DFT results

compound	symmetry	case	method	result
monoclinic K₂LiPa₃S₈	Cm	-	r2SCAN+rVV10	magnetization M 0.14 Bohr magnetons per atom
triclinic Lu₅GaS₉	P1̄	Mn replacing Ga	r2SCAN with HSE06 band edges	ZPL energy for electron capture by the 0 charge state 1.66 eV; Franck–Condon relaxation energy on electron trapping by the 0 charge state 0.53 eV; average phonon energy for electron capture in charge state 0 36 meV; lower-bound Huang-Rhys factor for capture of an electron by the defect with charge 0 14.9; classical NMP barrier (e⁻ capture, initial charge state 0) 0.60 eV; PL peak position for radiative electron capture by the 0 charge state 1.13 eV
trigonal CsZnBiBr₆	P312	-	SOGGA	formation energy -1.14 eV/atom
tetragonal Fe₄GeSiB₂	I4/mcm	-	DFT-r2SCAN	maximum local moment m_max 1.59 μB; μ_0M_s 0.00 T; absolute value of the spin polarization at E_F 0.00 %; ferromagnetic stabilization energy relative to the lowest competing magnetic order -35.6 meV per magnetic atom
rhombohedral LiZnVO₄	R3	-	r2SCAN+U	bulk modulus 74 GPa
Fe2NiPt3	P4/mmm	-	DFT-r2SCAN	EFG V_zz (Fe) 2.28 ×10²¹ V/m²; EFG asymmetry parameter η at the Fe site 0.00; EFG asymmetry parameter η at the Ni site 0.00
tetragonal Y₂Pt₄AlSn₃	P4̄m2	-	DFT-r2SCAN	unscreened plasma frequency 4.70 eV; r.m.s. Fermi speed 5.93 ×10⁵ m/s; resistivity–mean free path product (ρλ) 13.9 ×10⁻¹⁶ Ω m²; lowest free-carrier plasma energy 3.75 eV; largest principal plasma frequency 5.11 eV; resistivity scaling figure of merit ρλ for the best axis 11.7 ×10⁻¹⁶ Ω m²
cubic LiMnPd₂	Fm3̄m	-	DFT-r2SCAN	V/N 14.1 Å³ per atom